{"compound": "ordered MgTe0.25Se0.5S0.25", "space_group": "No. 115", "system": "at 300 K", "method": "r2SCAN+rVV10", "median heat-carrier MFP [nm]": 54, "κ-weighted median phonon speed [km/s]": 2.1, "thermal-conductivity-weighted median phonon lifetime [ps]": 30}
{"compound": "ZrSnO4", "space_group": "No. 119", "system": "at 600 K", "method": "r²SCAN", "median heat-carrier MFP [nm]": 19, "κ-weighted median phonon speed [km/s]": 3.3, "thermal-conductivity-weighted median phonon lifetime [ps]": 5.1}
{"compound": "CaF2-type platinum dialuminide", "system": "at 300 K", "method": "r²SCAN", "median heat-carrier MFP [nm]": 57, "κ-weighted median phonon speed [km/s]": 2.0, "thermal-conductivity-weighted median phonon lifetime [ps]": 27}
{"compound": "LaCrO4(OH)", "space_group": "No. 14", "system": "at 300 K", "method": "r²SCAN", "median heat-carrier MFP [nm]": 10, "κ-weighted median phonon speed [km/s]": 2.5, "thermal-conductivity-weighted median phonon lifetime [ps]": 3.4}
{"compound": "LiAlAs2O7", "space_group": "C2", "system": "at 600 K", "method": "r²SCAN", "median heat-carrier MFP [nm]": 5.4, "κ-weighted median phonon speed [km/s]": 3.3, "thermal-conductivity-weighted median phonon lifetime [ps]": 1.6}
{"compound": "SrYAgTe2Se", "space_group": "No. 63", "system": "at 300 K", "method": "r2SCAN+rVV10", "median heat-carrier MFP [nm]": 22, "κ-weighted median phonon speed [km/s]": 1.8, "thermal-conductivity-weighted median phonon lifetime [ps]": 11}
{"compound": "SrGe2P2", "space_group": "No. 166", "system": "at 300 K", "method": "r2SCAN+rVV10", "median heat-carrier MFP [nm]": 27, "κ-weighted median phonon speed [km/s]": 2.3, "thermal-conductivity-weighted median phonon lifetime [ps]": 11}
{"compound": "NiV(BO3)2", "space_group": "No. 2", "system": "at 600 K", "method": "r2SCAN+U", "median heat-carrier MFP [nm]": 11, "κ-weighted median phonon speed [km/s]": 4.3, "thermal-conductivity-weighted median phonon lifetime [ps]": 2.3}
{"compound": "YAgHfS4", "space_group": "No. 74", "system": "at 300 K", "method": "r²SCAN", "median heat-carrier MFP [nm]": 36, "κ-weighted median phonon speed [km/s]": 2.0, "thermal-conductivity-weighted median phonon lifetime [ps]": 18}
{"compound": "BaCuV2O7", "space_group": "No. 62", "system": "at 300 K", "method": "r²SCAN", "median heat-carrier MFP [nm]": 16, "κ-weighted median phonon speed [km/s]": 2.4, "thermal-conductivity-weighted median phonon lifetime [ps]": 6.2}
{"compound": "Ba2BiFeO6", "space_group": "Fm-3m", "system": "at 600 K", "method": "r2SCAN+U", "median heat-carrier MFP [nm]": 6.6, "κ-weighted median phonon speed [km/s]": 3.0, "thermal-conductivity-weighted median phonon lifetime [ps]": 2.8}
{"compound": "AgPb4O4Cl", "space_group": "No. 85", "system": "at 300 K", "method": "r2SCAN+rVV10", "median heat-carrier MFP [nm]": 29, "κ-weighted median phonon speed [km/s]": 1.2, "thermal-conductivity-weighted median phonon lifetime [ps]": 20}
{"compound": "FeSi4P4", "space_group": "P1", "system": "at 600 K", "method": "r²SCAN", "median heat-carrier MFP [nm]": 64, "κ-weighted median phonon speed [km/s]": 4.6, "thermal-conductivity-weighted median phonon lifetime [ps]": 13}
{"compound": "GaSe2", "space_group": "No. 2", "system": "at 300 K", "method": "r2SCAN+rVV10", "median heat-carrier MFP [nm]": 23, "κ-weighted median phonon speed [km/s]": 1.7, "thermal-conductivity-weighted median phonon lifetime [ps]": 12}
{"compound": "K3Cu3P2", "space_group": "No. 166", "system": "at 300 K", "method": "r²SCAN", "median heat-carrier MFP [nm]": 11, "κ-weighted median phonon speed [km/s]": 2.3, "thermal-conductivity-weighted median phonon lifetime [ps]": 4.5}
{"compound": "ZnCoPdO4", "space_group": "No. 74", "system": "at 600 K", "method": "r2SCAN+U", "median heat-carrier MFP [nm]": 54, "κ-weighted median phonon speed [km/s]": 3.1, "thermal-conductivity-weighted median phonon lifetime [ps]": 15}